Computed values

Task: estimate the r2SCAN meta-GGA result for SrTiTeO6 (P312).
Answer: lattice thermal conductivity in its best direction at 300 K by the Boltzmann equation in r2SCAN 6.88 W/(m K)